Calculated properties

trigonal Fr2CsH3 [P-3m1] | r²SCAN, harmonic | top of the phonon spectrum by r2SCAN 693 cm⁻¹ | lowest phonon among the waves that double the cell (negative if imaginary) by r2SCAN 17 cm⁻¹ | ratio of the lowest phonon gap's upper edge to its lower (1 if there is no gap) by r2SCAN 6.56 | root-mean-square displacement of H along one axis at 0 K by r2SCAN 0.1868 Å | mean frequency of H's phonons by r2SCAN 501 cm⁻¹ | mean force constant of H by r2SCAN 15 N/m
rhombohedral Fe4CoAl2 [R-3m] | r²SCAN, harmonic | top of the phonon spectrum by r2SCAN 360 cm⁻¹ | lowest phonon among the waves that double the cell (negative if imaginary) by r2SCAN 90 cm⁻¹ | ratio of the lowest phonon gap's upper edge to its lower (1 if there is no gap) by r2SCAN 1 | harmonic heat capacity per volume at 298 K by r2SCAN 3.08 MJ/(m³·K)
rocksalt LaSe | r²SCAN, harmonic | top of the phonon spectrum by r2SCAN 180 cm⁻¹ | lowest phonon among the waves that double the cell (negative if imaginary) by r2SCAN 67 cm⁻¹ | ratio of the lowest phonon gap's upper edge to its lower by r2SCAN (1 if there is no gap) 1.467
monoclinic BaS8 [P2/c] | r²SCAN, harmonic | top of the phonon spectrum by r2SCAN 472 cm⁻¹ | lowest phonon among the waves that double the cell (negative if imaginary) by r2SCAN 14 cm⁻¹ | ratio of the lowest phonon gap's upper edge to its lower (1 if there is no gap) by r2SCAN 1.13 | mean frequency of Ba's vibrations by r2SCAN 79 cm⁻¹ | mean force constant of Ba by r2SCAN 65 N/m
La2Zn3Ge6 [Cmcm] | r²SCAN, harmonic | top of the phonon spectrum by r2SCAN 246 cm⁻¹ | lowest phonon among the waves that double the cell (negative if imaginary) by r2SCAN 36 cm⁻¹ | ratio of the lowest phonon gap's upper edge to its lower (1 if there is no gap) by r2SCAN 1.07 | root-mean-square displacement of Ge along one axis at 0 K by r2SCAN 0.0423 Å | mean frequency of Ge's vibrations by r2SCAN 156 cm⁻¹ | mean force constant of Ge by r2SCAN 119 N/m